At the PET-MAD-S 1.6 (machine-learned potential) level, CaAu2Ga3 (P6/mmm) shows a unit cell volume of 116.8 Å³ and a number of formula units Z of 1.

According to DFT (PBEsol), CoNiGeSi (P4mm) has a unit cell volume of 47.36 Å³ and a number of formula units Z of 1.

According to r²SCAN+rVV10, WTeF<sub>4</sub> (I4mm) has a unit cell volume of 253.7 Å³ and a number of formula units Z of 2.

At the PET-OMAD-S (machine-learned potential) level, Pd<sub>2</sub>Au<sub>5</sub>Ag<sub>2</sub> (C2/m) shows a unit cell volume of 292.7 Å³, a number of formula units Z of 2 and a volume per atom of 16.26 Å³.

At the rev-vdW-DF2 level, TiNb<sub>2</sub>MoS<sub>8</sub> (Imm2) shows a unit cell volume (Z = 2) of 451.8 Å³ and a volume per atom of 18.83 Å³.

At the DFT (PBEsol) level, GeSi<sub>3</sub> (Imm2) shows a unit cell volume of 331.8 Å³ and a number of formula units Z of 4.

At the DFT (PBEsol) level, NaAlSi (P4/nmm) shows a unit cell volume (Z = 2) of 123.1 Å³.

According to r2SCAN meta-GGA, LaFe<sub>2</sub>Al<sub>10</sub> (Cmcm) has a unit cell volume (Z = 4) of 828.9 Å³.